1. AgC5O3NH4S (C2), conduction electrons: r²SCAN + SOC S at carrier concentration 1e+18 cm⁻³ and T = 300 K -726 uV/K, S at carrier concentration 1e+19 cm⁻³ and T = 300 K -527 uV/K, S at carrier concentration 1e+20 cm⁻³ and T = 300 K -328 uV/K, S at carrier concentration 1e+21 cm⁻³ and T = 300 K -130 uV/K
2. orthopyroxene-type manganese metagermanate: MS2 formation enthalpy -1.70 eV atom⁻¹
3. KNaNdTaO5 (P4/nmm), point defect H(i), defect formation energy minimized over growth conditions: r²SCAN with HSE06 band edges (remark: further charges may be stable) defect formation enthalpy with the Fermi energy at midgap 0.78 eV
4. Sr4Bi2S (Cmce), hole-type charge carriers: r²SCAN + SOC (remark: The undoped crystal's own electrons and holes change the coefficient by 10 μV/K or more up to 10¹⁸ per cm³ at 900 K, and the second set's often at heavier doping and lower temperature too. Those values hang on the gap, and on giving electrons and holes the same relaxation time. r2SCAN usually makes a gap too narrow. HSE06 gives these bands a gap of 0.62 eV) peak relaxation-time-normalized power factor at 300 K with S at least 100 μV K⁻¹ in absolute value 2.4 ×10¹⁰ W/(m K² s)
5. P2_1/m Zn3Mo2O9 (001) covered by I-42m Cu2ZnGeS4 (001): r²SCAN+rVV10 with HSE06 band edges valence band discontinuity ΔE_v (positive if higher in Cu2ZnGeS4) 2.59 eV, conduction band discontinuity ΔE_c (positive if higher in Cu2ZnGeS4) -0.149 eV
6. ScMg2Pd2Ga (Pmc21): r2SCAN meta-GGA main component V_zz of the EFG tensor at Sc 1.44 ×10²¹ V/m², η_Q(Sc) 0.90, size of the Sc NMR quadrupolar coupling C_Q 7.68 MHz, Sc NQR frequency ν_NQR (highest line) 1.50 MHz, main component V_zz of the EFG tensor at Ga -2.17 ×10²¹ V/m², η_Q(Ga) 0.87
7. Rb4OCl (C2/c): r²SCAN+rVV10 average Bader volume per Rb atom 45.9 Å^3, average Bader volume per O atom 23.6 Å^3, average Bader volume per Cl atom 44.1 Å^3
8. P4_2/mnm Bi2MgO6 (110) covered by Fm-3m NaCl (110): r²SCAN+rVV10 with HSE06 band edges valence band discontinuity ΔE_v (positive if higher in NaCl) -0.156 eV, conduction band discontinuity ΔE_c (positive if higher in NaCl) 5.46 eV
9. Tl2TeSe2 (C2/c): r²SCAN+rVV10 average Bader volume per Tl atom 29.2 Å^3, average Bader volume per Te atom 34.1 Å^3, average Bader volume per Se atom 28.5 Å^3
10. PdTi39N40 (I4/m): r2SCAN meta-GGA formation enthalpy -1.86 eV atom⁻¹
11. FePdSb6 (Pn-3): r2SCAN meta-GGA mass density 7.52 g/cm3, signed distance to the hull of all other phases (positive above) -17 meV per atom, cohesive energy (E_coh) 3.15 eV atom⁻¹, total DOS at the Fermi energy 0.00 per eV per atom
12. Y4Si2O7S3 (I4_1/amd), point defect V(Si), defect formation energy minimized over growth conditions: r²SCAN with HSE06 band edges (remark: further charges may be stable) defect formation energy of the +2 charge state for E_F at the valence band edge 5.97 eV, defect formation energy of the 0 charge state for E_F at the valence band edge 5.17 eV, defect formation energy of the -2 charge state for E_F at the valence band edge 6.72 eV, defect formation energy of the -4 charge state for E_F at the valence band edge 9.96 eV
13. SrHf3N4 (P63/mmc): r2SCAN meta-GGA density of electronic states at ε_F 0.20 per eV per atom
14. PdNiF6 (11-20) surface (R-3), 4.9 Å slab: r²SCAN+rVV10 net magnetization 0.25 Bohr magnetons per atom
15. Ta2FePt6 (C2/m): r2SCAN meta-GGA main component V_zz of the EFG tensor at Ta -5.51 ×10²¹ V/m², size of the Ta NMR quadrupolar coupling C_Q 423 MHz, Ta NQR frequency ν_NQR (highest line) 87.9 MHz, main component V_zz of the EFG tensor at Fe -3.64 ×10²¹ V/m², η_Q(Fe) 0.80
16. P-4m2 Si3Ge(210) [diamond structure (310)] on I-42d AgAlSe2(110): r²SCAN+rVV10 separation work 1.30 J m-2, shortest interatomic distance across the interface 2.33 Å, interface dipole (ID) -0.08 eV